First-principles data

With r²SCAN, we obtain for orthorhombic GdBeScO4 in #62 a cell volume (28 atoms) of 308.8 Å³.
With Tersoff (force field), we obtain for 15R-SiC in R3m a conventional cell volume (hexagonal axes) of 302.6 Å³ and a number of atoms in the cell of 30.